Calculated properties

At the r²SCAN level, Ba₃Sc₂O₅Se [P4/mmm] (temperature: 300 K) shows a median speed of heat-carrying phonons along the highest-κ direction of 2.1 km s⁻¹ and a median lifetime of phonons carrying heat along the best-conducting direction of 5.0 ps. At the r²SCAN level, BiCdS2Br [C2/m] (at 300 K) shows a median speed of heat-carrying phonons along the highest-κ direction of 1.3 km s⁻¹ and a median lifetime of phonons carrying heat along the best-conducting direction of 4.4 ps. At the r²SCAN+rVV10 level, yttrium indium selenide (YInSe₃) [R3m] (temperature: 600 K) shows a median speed of heat-carrying phonons along the highest-κ direction of 1.4 km s⁻¹ and a median lifetime of phonons carrying heat along the best-conducting direction of 10 ps. According to r²SCAN+rVV10, V4S9Br4 [P4/nmm] (at 300 K) has a median speed of heat-carrying phonons along the highest-κ direction of 1.4 km s⁻¹ and a median lifetime of phonons carrying heat along the best-conducting direction of 14 ps. At the r²SCAN+rVV10 level, WSeS [P3̄m1] (temperature: 600 K) shows a median phonon group velocity (heat-carrying modes, minimum-κ direction) of 1.3 km s⁻¹ and a median relaxation time of heat-carrying phonons along the lowest-κ direction of 64 ps. At the r²SCAN+rVV10 level, Y₂TeSe₂ [Immm] (temperature: 600 K) shows a median speed of heat-carrying phonons along the highest-κ direction of 2.2 km s⁻¹ and a median lifetime of phonons carrying heat along the best-conducting direction of 2.4 ps. At the r²SCAN+rVV10 level, Cs2BeCrS4 [Fddd] (at 300 K) shows a median speed of heat-carrying phonons along the highest-κ direction of 1.9 km s⁻¹ and a median lifetime of phonons carrying heat along the best-conducting direction of 2.8 ps. According to r²SCAN+rVV10, PtP2S6 [R3] (at 600 K) has a median speed of heat-carrying phonons along the highest-κ direction of 2.7 km s⁻¹ and a median lifetime of phonons carrying heat along the best-conducting direction of 17 ps.